Simulation summary

ScAuGe (P6_3mc) by MACE-MPA-0 (machine-learned potential) -> unit cell volume 113.2 Å³, number of formula units Z 2
TlAg2GaSe4 (I-4) by r2SCAN+rVV10 -> volume of the unit cell 424.8 Å³, number of formula units Z 2
Mn2Co3Sb2 (R3m) by r2SCAN meta-GGA -> unit cell volume (hexagonal axes) 303.9 Å³, number of formula units Z 3
W2C (Pnnm) by PET-OMAD-S (machine-learned potential) -> conventional cell volume (Z = 2) 73.82 Å³, volume per atom 12.30 Å³
wurtzite SiGe by GFN1-xTB (tight binding) -> volume of the unit cell 92.64 Å³, number of formula units Z 2
KGaO2 (R3) by r2SCAN meta-GGA -> volume of the conventional unit cell (hexagonal axes) 614.5 Å³, number of atoms in the cell 36
RhAu8 (I4/mmm) by r2SCAN meta-GGA -> cell volume V (18 atoms) 308.2 Å³
D024 ZrPd3 (P63/mmc) by r2SCAN meta-GGA -> unit cell volume (Z = 4) 256.0 Å³
Ir2Rh (I4/mmm) by DFT (PBEsol) -> unit cell volume 83.40 Å³, number of formula units Z 2
Ba2IrPtS6 (Fm-3m) by r2SCAN meta-GGA -> cell volume V (40 atoms) 890.0 Å³
Y2IrSn6 (Cmmm) by r2SCAN meta-GGA -> volume of the conventional unit cell 449.1 Å³, number of formula units Z 2
PtPd2In (P4/mmm) by WC -> unit-cell volume 63.84 Å³, number of formula units Z 1
HgAl2TeSe3 (P1) by r2SCAN+rVV10 -> unit cell volume 190.8 Å³, number of atoms in the cell 7
Ga2Al8P4Sb5As (C2) by DFT (PBEsol) -> unit cell volume 990.5 Å³, number of atoms in the cell 40
LiGaO2 (Pna2_1) by r2SCAN+rVV10 -> cell volume 169.6 Å³, number of formula units Z 4, volume per atom 10.60 Å³
orthorhombic-I ZrO2 by r2SCAN meta-GGA -> volume of the conventional unit cell 271.2 Å³, number of atoms in the cell 24
MgMn2Au2Sn (Imm2) by SevenNet-0 (machine-learned potential) (remark: not the ground state) -> volume of the conventional unit cell 229.1 Å³, number of atoms in the cell 12
Ga5AlNP5 (Cm) by GFN1-xTB (tight binding) -> conventional cell volume (24 atoms) 498.4 Å³
La3Cu3Ga8 (Immm) by r2SCAN meta-GGA -> unit cell volume 533.7 Å³, number of atoms in the cell 28
LiAlSe2 (I-42d) by SevenNet-0 (machine-learned potential) -> unit cell volume (Z = 4) 383.6 Å³
La27As26I (Pm-3m) by r2SCAN+rVV10 -> cell volume V 1406 Å³, number of formula units Z 1
Al3GaH12 (R-3m) by AM05 -> volume of the conventional unit cell (hexagonal axes) 581.2 Å³, number of atoms in the cell 48
Ir3Ru (Imm2) by SevenNet-0 (machine-learned potential) -> conventional cell volume 115.1 Å³, number of formula units Z 2
LaCe7 (Fm-3m) by r2SCAN+SOC -> unit cell volume (32 atoms) 843.3 Å³